CdHgAsBr in #51 was studied in r2SCAN+rVV10, where its unit cell volume (Z = 4) equals 486.9 Å³.
GaMgCaSr in #216 was studied in HSEsol, where its volume of the unit cell equals 461.4 Å³ and its number of formula units Z equals 4.
CdZnHg₃SeTe₄ in #8 was studied in r²SCAN, where its unit cell volume equals 653.0 Å³ and its number of atoms in the cell equals 20.
Within PET-OMat-S (machine-learned potential), SnGeC₂ in #38 is found to have a cell volume V (8 atoms) of 159.8 Å³.
Within rVV10, PbO in Pmn21 is found to have a unit cell volume (4 atoms) of 78.01 Å³.
rock-salt GaN in Fm-3m was studied in r2SCAN+rVV10, where its volume of the conventional unit cell (8 atoms) equals 74.48 Å³ and its volume per atom equals 9.310 Å³.
ULuBa₂O₆ in #225 was studied in r²SCAN, where its cell volume V equals 650.8 Å³ and its number of atoms in the cell equals 40.
Within r²SCAN, FeHf₂As₂ in #194 is found to have a cell volume V (Z = 2) of 170.9 Å³.
MgLiNa₂B₆C₆ in #149 was studied in GGA-PBEsol, where its volume of the conventional unit cell (Z = 1) equals 153.0 Å³.
skutterudite rhodium triantimonide was studied in r2SCAN+D4, where its unit cell volume (Z = 8) equals 798.1 Å³.
Mo₃MgSc₂ in #194 was studied in GGA-PBE, where its unit cell volume (12 atoms) equals 225.8 Å³.
Within r2SCAN+SOC, Nb6AgAu3 in Amm2 is found to have a volume of the conventional unit cell of 352.5 Å³ and a number of formula units Z of 2.